Computed values

Crystal	Symmetry	Case	Method	γ [mJ/(mol K²)]
ZrNiGeSi	Pmn21	-	PBEsol+DMFT	2.256
orthorhombic AuPdVTa₅	Pmm2, #25	superlattice with a 1 + 1 repeat	PBEsol+DMFT	46.536
hexagonal AlV₃	P6₃/mmc, #194	-	PBEsol+DMFT	18.376
orthorhombic CoHfSi	Pnma, #62	sheared by +3.6% between the [001] and [100] axes	PBEsol+DMFT	6.126
orthorhombic Cu₂PtNiSr₄P₄	Imm2, #44	biaxially strained by -1% in the (001) plane	PBEsol+DMFT	7.21
RhAl3	Cmcm	-	PBEsol+DMFT	3.528
In2CoNiBi2	R3m	on the lattice of In2CoNiSb2	PBEsol+DMFT	7.542
orthorhombic Pd₂Ta	Immm, #71	(010) facet, 3.8 Å thick film	PBEsol+DMFT	5.157
cubic niobium trialuminide (NbAl₃)	Pm3̄m, #221	-	PBEsol+DMFT	5.548
rhombohedral AuPd	R3̄m, #166	-	PBEsol+DMFT	1.704
cubic PtNiFe₆N₂	Fm3̄m, #225	-	PBEsol+DMFT	207.8
orthorhombic PtNiCo₂La₂	Pmma, #51	100% unlike-species pairs, Pmma ordering	PBEsol+DMFT	29.748
Ba2Cu3O5	Cmmm	-	PBEsol+DMFT	11.36
hexagonal Cr₆ZrGe₆	P6/mmm, #191	[0001] axis strained uniaxially by -2.25%	PBEsol+DMFT	36.22
Ti2Ru3AgAl2	I-4m2	-	PBEsol+DMFT	8.280
hexagonal Al₂Ni₃Ca	P6/mmm, #191	-	PBEsol+DMFT	6.294